Calculated properties

We ran r2SCAN+rVV10 on the bismuth aluminum sulfide BiAlS₃ (space group No. 14) and found that its constant-volume heat capacity (Cv, 50 K) is 31.0 J/(mol K), its constant-volume heat capacity (Cv, 100 K) is 63.0 J/(mol K), its constant-volume heat capacity (Cv, 200 K) is 98.5 J/(mol K), its constant-volume heat capacity (Cv, 298 K) is 111.5 J/(mol K), its constant-volume heat capacity (Cv, 600 K) is 121.0 J/(mol K) and its constant-volume heat capacity (Cv, 1000 K) is 123.5 J/(mol K). We ran PBEsol+DMFT on the titanium platinum germanide TiPtGe (space group No. 186) and found that its Sommerfeld parameter γ is 3.102 mJ/(mol K²).